{"compound": "Au3Co", "space_group": "#139", "method": "MACE-MPA-0 (machine-learned potential)", "remark": "not the ground state", "shear modulus (VRH average) [GPa]": 30.92, "E_Hill [GPa]": 86.62, "C11 [GPa]": 163.8, "C12 [GPa]": 135.0, "C13 [GPa]": 131.9, "C33 [GPa]": 183.2}
{"compound": "Mg4KSb3", "space_group": "#123", "method": "PET-MAD-S 1.6+D3(BJ) (machine-learned potential)", "shear modulus (VRH average) [GPa]": 13.43, "E_Hill [GPa]": 33.98, "C11 [GPa]": 64.73, "C12 [GPa]": 7.20, "C13 [GPa]": 9.36, "C33 [GPa]": 40.09}
{"compound": "LaAuPH", "space_group": "P3m1", "method": "PET-OMat-S+D3(BJ) (machine-learned potential)", "shear modulus (VRH average) [GPa]": 49.73, "E_Hill [GPa]": 126.2, "C11 [GPa]": 189.1, "C12 [GPa]": 73.84, "C13 [GPa]": 56.92, "C33 [GPa]": 106.1}
{"compound": "Al8Au3Pt", "space_group": "#221", "method": "HSE", "shear modulus (VRH average) [GPa]": 40.81, "E_Hill [GPa]": 109.8, "Poisson's ratio νH in the Hill approximation": 0.345, "polycrystalline longitudinal sound velocity [km/s]": 4.726, "polycrystalline shear wave velocity [km/s]": 2.300, "Debye temperature from elastic wave velocities [K]": 293.7}
{"compound": "MgGeN2", "space_group": "R-3m", "method": "PET-OMAD-S (machine-learned potential)", "shear modulus (VRH average) [GPa]": 152.9, "E_Hill [GPa]": 362.7, "C11 [GPa]": 459.7, "C12 [GPa]": 115.7, "C13 [GPa]": 36.03, "C33 [GPa]": 444.9}
{"compound": "Zn4CdS5", "space_group": "#160", "method": "PET-OMAD-S (machine-learned potential)", "shear modulus (VRH average) [GPa]": 29.12, "E_Hill [GPa]": 76.89, "C11 [GPa]": 115.5, "C12 [GPa]": 49.67, "C13 [GPa]": 44.51, "C33 [GPa]": 134.2}
{"compound": "NbTa2B6", "space_group": "#166", "method": "PET-OMat-S (machine-learned potential)", "shear modulus (VRH average) [GPa]": 205.6, "E_Hill [GPa]": 497.9, "C11 [GPa]": 589.0, "C12 [GPa]": 117.2, "C13 [GPa]": 188.0, "C33 [GPa]": 426.5}
{"compound": "titanium carbide", "space_group": "#194", "method": "GFN1-xTB (tight binding)", "shear modulus (VRH average) [GPa]": 122.0, "E_Hill [GPa]": 308.4, "ΔE relative to the B1 phase [meV per atom]": 172.2, "Poisson's ratio νH in the Hill approximation": 0.264, "polycrystalline longitudinal sound velocity [km/s]": 8.931, "polycrystalline shear wave velocity [km/s]": 5.061, "measured": "TiC (Fm-3m): longitudinal speed of sound 10.12 km/s (ceramic, ultrasonic pulse-echo), transverse speed of sound 6.1 km/s (ceramic, 96% dense, pulse-echo ultrasonic); TiC (NaCl type, Fm-3m): Poisson's ratio 0.188 (ceramic, 296 K, hot pressed, porosity below 2%); TiC (cubic, Fm-3m): shear modulus 182 GPa (polycrystal, 293 K); TiC (fcc, Fm-3m): Young's modulus 470 GPa"}
{"compound": "Zn4CdSe4Te", "space_group": "#44", "method": "Stillinger-Weber (force field)", "shear modulus (VRH average) [GPa]": 28.00, "E_Hill [GPa]": 73.49, "Poisson's ratio νH in the Hill approximation": 0.312, "polycrystalline longitudinal sound velocity [km/s]": 4.331, "polycrystalline shear wave velocity [km/s]": 2.263, "Debye temperature from elastic wave velocities [K]": 258.4}
{"compound": "AlIn3As2Sb2", "space_group": "#160", "method": "SOGGA", "shear modulus (VRH average) [GPa]": 22.56, "E_Hill [GPa]": 59.11, "C11 [GPa]": 83.95, "C12 [GPa]": 38.13, "C13 [GPa]": 31.60}
{"compound": "Mg3BN3", "space_group": "P4/mmm", "method": "PET-OMat-S (machine-learned potential)", "shear modulus (VRH average) [GPa]": 54.78, "E_Hill [GPa]": 141.1, "C11 [GPa]": 243.6, "C12 [GPa]": 27.93, "C13 [GPa]": 56.55, "C33 [GPa]": 226.8}